Computed values

## Ni2Al3 (P63/mmc, #194)
PBEsol results
elastic stiffness coefficient c33: 161.9 GPa
elastic stiffness coefficient c44: 43.89 GPa
VRH Poisson's ratio: 0.377
longitudinal wave speed cL in a polycrystal: 6.087 km s⁻¹
polycrystalline transverse sound velocity: 2.707 km s⁻¹
Debye temperature (elastic): 373.0 K

## Fe(SeO3)F (P21/c, #14)
r2SCAN+U results
m*_DOS (electrons): 21 m_0
effective density of states for electrons at T = 300 K: 2.4e+21 cm⁻³
ΔE to next CB (same spin): 0.00 eV
effective mass of a hole (m*h): 11 m_0
valence-band density-of-states effective mass: 15 m_0
NV (300 K): 1.4e+21 cm⁻³

## YPb2SbO6 (C2/m)
r2SCAN results
lattice constant a: 10.04 Å
b lattice parameter: 5.853 Å
c: 5.954 Å

## BaAgScF6 (P-31c, #163), n-type conduction
HSE06 with spin–orbit coupling results
Seebeck coefficient at 600 K and a carrier concentration of 1e+18 cm⁻³: -524 μV K⁻¹
Seebeck coefficient at 600 K and a carrier concentration of 1e+19 cm⁻³: -328 μV K⁻¹
Seebeck coefficient at 600 K and a carrier concentration of 1e+20 cm⁻³: -147 μV K⁻¹

## TiVGe2Si2 (F222, #22)
PET-MAD-S 1.6 (machine-learned potential) results
ΔEf: -0.35 eV per atom

## LiSrCl3 (Cmcm, #63)
r2SCAN0 results
calculated band-gap energy: 7.57 eV

## Fr2MoOBr5 (I4mm, #107)
TPSS results
remark: doubtful: it includes the strain energy of another functional's geometry
ΔEf: -1.42 eV per atom

## TaCu2In (P4/mmm, #123)
HSE06 results
D(E) averaged from about 0.2 eV below to about 0.2 eV above EF: 0.335 states/eV per atom
average band velocity magnitude at EF: 8.697 10⁵ m/s